crystal  space group  functional  result
SnCl3Br  Pmn21  optB88-vdW  unit cell volume 324.4 Å³; number of atoms in the cell 10; volume per atom 32.44 Å³
SnGe₃Se₃Te  Pm, #6  LDA  unit cell volume 191.1 Å³; number of atoms in the cell 8
AlB₄N₄P  R3m, #160  PBEsol  unit cell volume (hexagonal axes, Z = 3) 235.9 Å³; volume per atom 7.864 Å³
ScTa5  C2/m  MACE-MPA-0 (machine-learned potential)  unit cell volume (12 atoms) 225.5 Å³
Lu₄Sn₃GeO₁₄  R3̄m, #166  MACE-MPA-0 (machine-learned potential)  unit cell volume (hexagonal axes) 803.4 Å³; number of atoms in the cell 66
SrCdAsCl  Pmm2, #25  PBE+D3(BJ)  unit cell volume (4 atoms) 104.8 Å³; volume per atom 26.21 Å³
T′-phase Nd₂CuO₄  -  r2SCAN  unit cell volume 191.4 Å³; number of atoms in the cell 14; volume per atom 13.67 Å³
BeS  P63/mmc  PBE  unit cell volume 49.48 Å³; number of atoms in the cell 4; volume per atom 12.37 Å³